First-principles data

Crystal	Symmetry	Theory	Result
PbGe2Si5	R3m	GFN1-xTB (tight binding)	conventional cell volume (hexagonal axes, Z = 3) 592.7 Å³
BaAu5	P6/mmm	PET-OMat-S (machine-learned potential)	conventional cell volume (6 atoms) 138.0 Å³; volume per atom 23.00 Å³
Fe2Pd7	P-62m	r²SCAN	conventional cell volume 131.0 Å³; number of atoms in the cell 9; volume per atom 14.55 Å³
Ge2N2O	Cmc21	MACE-MPA-0 (machine-learned potential)	conventional cell volume 283.1 Å³; number of formula units Z 4; volume per atom 14.16 Å³
LaWGe3	P63/mmc	r²SCAN	conventional cell volume (10 atoms) 198.2 Å³
HfTa4CN3	Cm	PET-OMAD-S (machine-learned potential)	conventional cell volume 210.1 Å³; number of formula units Z 2
Co2Fe7	P-31m	PET-OMat-S (machine-learned potential)	conventional cell volume (Z = 1) 95.96 Å³
TaVP2O10	P4mm	vdW-DF3-opt2	conventional cell volume (14 atoms) 163.3 Å³
RuPtCu2Al2	Fmm2	PET-OMat-S (machine-learned potential)	conventional cell volume (Z = 4) 346.0 Å³
InGaAsSb	Pmm2	PBE+D4	conventional cell volume 115.4 Å³; number of formula units Z 1; volume per atom 28.86 Å³
PbTbF5	P3m1	r²SCAN	conventional cell volume (Z = 1) 105.9 Å³
Fe4As2O9	P321	r²SCAN+U+rVV10	conventional cell volume 184.9 Å³; number of atoms in the cell 15